{"formula": "NiAgCu5", "sg": "R3m", "case": "(11-20) face, 6.5 Å thin film", "xc": "WC", "work function φ [eV]": 4.2}
{"formula": "CoRhTe6", "sg": "R-3", "xc": "r2SCAN meta-GGA", "Vzz(Te) [×10²¹ V/m²]": 20.1, "tellurium electric field gradient (EFG) asymmetry parameter": 0.87}
{"formula": "Cs4ErY3Se8", "sg": "R-3m", "xc": "HSE06 hybrid DFT", "remark": "4f levels left out", "computed E_gap [eV]": 2.6}
{"formula": "Ca2CrN3", "sg": "P-1", "case": "(100) face, 9.4 Å thin film", "xc": "optB86b-vdW", "surface EA [eV]": 2.2}
{"formula": "TiO2", "sg": "Pna2_1", "case": "+2% strain along [010], no Poisson relaxation", "xc": "r2SCAN meta-GGA", "remark": "without LO-TO splitting", "highest phonon wavenumber at q = 0 (without LO–TO splitting) [cm-1]": 980, "experiment": "unstrained TiO2 (rutile, P42/mnm): highest zone-centre phonon = 826 cm⁻¹ (single crystal, B2g mode)"}
{"formula": "FeNi9Pt2", "sg": "P4/mmm", "xc": "r2SCAN meta-GGA", "DOS at EF [per eV per atom]": 0.93}
{"formula": "CaY2Ir2", "sg": "P4/mbm", "case": "193Ir Mössbauer spectroscopy", "xc": "r2SCAN meta-GGA", "δIS (Ir, rel. to Ir metal) [mm/s]": 2.04}
{"formula": "SrV7O12", "sg": "C2/m", "xc": "r²SCAN+U", "remark": "has imaginary modes", "minimum phonon frequency (negative if imaginary) [cm-1]": -401}
{"formula": "CaIrO3", "sg": "Pnma", "case": "temperature: 300 K", "xc": "r2SCAN meta-GGA", "median phonon MFP for thermal transport [nm]": 33, "median vg of heat-carrying phonons [km/s]": 2.9, "median relaxation time of heat-carrying phonons [ps]": 10}
{"formula": "Y3CuSiS7", "sg": "P6_3", "case": "(10-10) face, terminated by S over S and Y, from the bulk band edges", "xc": "HSE06 hybrid DFT", "surface ionization potential [eV]": 6.3}
{"formula": "BaSr2Bi2", "sg": "P-3m1", "xc": "r²SCAN+SOC", "remark": "The undoped crystal's own electrons and holes change the coefficient by 10 μV/K or more up to 10¹⁸ per cm³ at 900 K, and the second set's often at heavier doping and lower temperature too. Those values hang on the gap, and on giving electrons and holes the same relaxation time. r2SCAN usually makes a gap too narrow. HSE06 gives these bands a gap of 1.01 eV", "thermoelectric power of the undoped crystal parallel to the a axis at 600 K [uV/K]": -565, "thermoelectric power of the undoped crystal parallel to the a axis at 900 K [uV/K]": -389, "undoped thermopower at 600 K with ∇T along c [uV/K]": 83, "undoped thermopower at 900 K with ∇T along c [uV/K]": -185}
{"formula": "Y2MoCrC3", "sg": "Cm", "xc": "r2SCAN meta-GGA", "elastic stiffness constant C44 [GPa]": 63.6, "elastic stiffness constant C55 [GPa]": 83.4, "elastic stiffness constant C66 [GPa]": 88.1, "elastic stiffness constant C15 [GPa]": -29.1, "elastic stiffness constant C25 [GPa]": 8.6, "elastic stiffness constant C35 [GPa]": 13.1}
{"formula": "Ag3PS2Te2", "sg": "C2", "xc": "r2SCAN meta-GGA", "min. optical phonon freq. at Γ (imag. as negative) [cm-1]": 31.57}
{"formula": "Ni3Si4", "sg": "C2/m", "xc": "r2SCAN meta-GGA", "elastic stiffness constant C44 [GPa]": 98.5, "elastic stiffness constant C55 [GPa]": 89.8, "elastic stiffness constant C66 [GPa]": 56.8, "elastic stiffness constant C15 [GPa]": -20.4, "elastic stiffness constant C25 [GPa]": -8.5, "elastic stiffness constant C35 [GPa]": -26.7}
{"formula": "MnP4", "sg": "Cc", "xc": "r2SCAN meta-GGA", "Frohlich mass (hole) [m_0]": 1.5, "Frohlich mass (electron) [m_0]": 2.5}
{"formula": "Y2FeNiC", "sg": "P4/mmm", "xc": "r²SCAN+SOC", "local orbital moment on Fe for spin quantisation along the c axis [μ_B]": 0.040, "local orbital moment on Ni for spin quantisation along the c axis [μ_B]": 0.054, "m_orb(Ni) for M ∥ a [μ_B]": 0.043}